Simulation summary

Q: What does r²SCAN+U give for tetragonal titanium tantalum oxide TiTaO4 [I4_1md]?
A: The density is 7.09 g/cm³ and the decomposition energy ΔEd (compound minus competing phases) is -53 meV per atom.

Q: What does r2SCAN give for KZn(SO4)Br [P4/n]?
A: The density is 3.38 g/cm³, the decomposition energy ΔEd (compound minus competing phases) is 19 meV per atom and the cohesive energy of the solid is 3.92 eV/atom.

Task: estimate the r2SCAN result for cubic Sc3Os intermetallic [Pm-3n].
Answer: density 6.90 g/cm³, cohesive energy of the solid 5.06 eV/atom and DOS at EF 1.23 per eV per atom

Q: What does r2SCAN give for tetragonal strontium gold silicide SrAu2Si2 [I4/mmm]?
A: The density is 9.00 g/cm³, the decomposition energy ΔEd (compound minus competing phases) is 7 meV per atom, the cohesive energy of the solid is 4.12 eV/atom and the DOS at EF is 0.296 per eV per atom.

Q: What does r²SCAN+rVV10 give for rhombohedral Ge2O3 [R-3]?
A: The density is 4.86 g/cm³, the decomposition energy ΔEd (compound minus competing phases) is 105 meV per atom and the cohesive energy of the solid is 4.94 eV/atom.

Q: What does r²SCAN+U give for orthorhombic lithium bismuth iron oxide LiBiFe2O6 [Fdd2]?
A: The density is 6.11 g/cm³.

Q: What does r²SCAN+rVV10 give for BaMnF4 [Cmc21]?
A: The density is 4.79 g/cm³, the decomposition energy ΔEd (compound minus competing phases) is -1 meV per atom and the cohesive energy of the solid is 5.12 eV/atom.
As measured, BaMnF4 (Cmc21) has a density of 4.66 g/cm³ (single crystal, X-ray density, single-crystal X-ray diffraction).

Q: What does r2SCAN give for tetragonal Co7Pd intermetallic [P4/mmm]?
A: The density is 9.35 g/cm³, the cohesive energy of the solid is 4.62 eV/atom and the DOS at EF is 0.96 per eV per atom.

Task: estimate the r²SCAN+U result for cubic cesium thallium vanadium fluoride Cs2TlVF6 [Fm-3m].
Answer: density 5.36 g/cm³ and decomposition energy ΔEd (compound minus competing phases) -7 meV per atom
As measured, Cs2TlVF6 (Fm-3m) has a density of 5.38 g/cm³ (elpasolite, powder).

Task: estimate the r2SCAN result for orthorhombic ZrPtAu intermetallic [Pnma].
Answer: density 14.82 g/cm³, decomposition energy ΔEd (compound minus competing phases) 18 meV per atom, cohesive energy of the solid 5.89 eV/atom and DOS at EF 0.34 per eV per atom

Task: estimate the r²SCAN+D3 result for monoclinic MgZn(OH)4 [Pm].
Answer: density 3.35 g/cm³

Task: estimate the r²SCAN+U result for tetragonal Li2Sr2MnO4F3 [P-42_1m].
Answer: density 3.77 g/cm³ and decomposition energy ΔEd (compound minus competing phases) 69 meV per atom

Task: estimate the r2SCAN result for cubic calcium gold antimonide Ca3Au3Sb4 [I-43d].
Answer: density 7.71 g/cm³, decomposition energy ΔEd (compound minus competing phases) 86 meV per atom, cohesive energy of the solid 3.41 eV/atom and DOS at EF 0.54 per eV per atom

Task: estimate the r2SCAN result for orthorhombic cerium nickel germanide CeNiGe3 [Cmmm].
Answer: density 7.36 g/cm³, decomposition energy ΔEd (compound minus competing phases) 18 meV per atom, cohesive energy of the solid 4.66 eV/atom and DOS at EF 0.55 per eV per atom

Q: What does r2SCAN give for Cs2TlAgF6 [Fm-3m]?
A: The density is 5.98 g/cm³ and the cohesive energy of the solid is 3.48 eV/atom.

Task: estimate the r2SCAN result for monoclinic InSbS2 [Pc].
Answer: density 4.47 g/cm³, decomposition energy ΔEd (compound minus competing phases) 233 meV per atom and cohesive energy of the solid 3.03 eV/atom

Task: estimate the r²SCAN+rVV10 result for trigonal CrVAs2O6 [P-31c].
Answer: density 4.47 g/cm³ and decomposition energy ΔEd (compound minus competing phases) 13 meV per atom

Q: What does PBEsol give for monoclinic Y3Pd2Pt4In3 intermetallic [C2/m]?
A: The density is 11.71 g/cm³ and the DOS at EF is 0.44 per eV per atom.

Q: What does r²SCAN+rVV10 give for monoclinic mercury chromium oxide Hg2CrO4 [P2/c]?
A: The density is 7.00 g/cm³, the decomposition energy ΔEd (compound minus competing phases) is 30 meV per atom and the cohesive energy of the solid is 3.59 eV/atom.

Q: What does r²SCAN+rVV10 give for orthorhombic yttrium copper sulfide YCuS2 [Pnma]?
A: The density is 4.39 g/cm³, the decomposition energy ΔEd (compound minus competing phases) is 19 meV per atom and the cohesive energy of the solid is 5.27 eV/atom.

Task: estimate the r2SCAN result for trigonal Au2Ge5Te6Se2 [P-3m1].
Answer: density 7.28 g/cm³, cohesive energy of the solid 3.03 eV/atom and DOS at EF 0.49 per eV per atom

Task: estimate the r²SCAN+rVV10 result for monoclinic (C2H8N)2(Br2)Cl2 [C2/m].
Answer: density 1.89 g/cm³, decomposition energy ΔEd (compound minus competing phases) 94 meV per atom and cohesive energy of the solid 3.56 eV/atom

Task: estimate the r2SCAN result for tetragonal neodymium osmium phosphide NdOs2P2 [I4/mmm].
Answer: density 11.33 g/cm³, decomposition energy ΔEd (compound minus competing phases) 69 meV per atom and DOS at EF 0.37 per eV per atom

Task: estimate the r2SCAN result for cubic sodium thallium molybdenum fluoride NaTl2MoF6 [Fm-3m].
Answer: density 6.70 g/cm³ and cohesive energy of the solid 4.09 eV/atom
Experimentally, it has a density of 6.45 g/cm³ (elpasolite, powder).

Q: What does r2SCAN give for triclinic LiCaC2N [P1]?
A: The density is 2.29 g/cm³ and the cohesive energy of the solid is 5.21 eV/atom.

Q: What does PBEsol give for cubic tantalum niobium carbide Ta3NbC4 [Pm-3m]?
A: The density is 12.93 g/cm³, the nearest-neighbor distance averaged over all atoms is 2.222 Å, the a is 4.444 Å, the average distance from Ta to its 6 nearest neighbors is 2.222 Å and the average distance from Nb to its 6 nearest neighbors is 2.222 Å.

Task: estimate the r2SCAN result for rhombohedral nickel cobalt oxide NiCoO2 [R-3m].
Answer: density 6.73 g/cm³, decomposition energy ΔEd (compound minus competing phases) 63 meV per atom and cohesive energy of the solid 4.89 eV/atom

Task: estimate the r2SCAN result for Au2Pb [Fd-3m].
Answer: density 15.35 g/cm³, decomposition energy ΔEd (compound minus competing phases) 14 meV per atom, cohesive energy of the solid 3.28 eV/atom and DOS at EF 0.18 per eV per atom

Task: estimate the r2SCAN result for tetragonal magnesium copper phosphide MgCu4P2 [P4_2/mnm].
Answer: density 5.97 g/cm³, decomposition energy ΔEd (compound minus competing phases) 10 meV per atom, cohesive energy of the solid 3.70 eV/atom and DOS at EF 0.14 per eV per atom

Q: What does r²SCAN+rVV10 give for Cs3AgTe2 [R-3m]?
A: The density is 4.34 g/cm³, the decomposition energy ΔEd (compound minus competing phases) is 35 meV per atom and the cohesive energy of the solid is 2.73 eV/atom.

Q: What does PBEsol give for cubic barium hafnium titanium oxide Ba2HfTiO6 [Fm-3m]?
A: The density is 7.40 g/cm³.

Task: estimate the r2SCAN result for hexagonal yttrium copper oxide YCuO3 [P6_3/mmc].
Answer: density 5.45 g/cm³, cohesive energy of the solid 5.54 eV/atom and DOS at EF 0.149 per eV per atom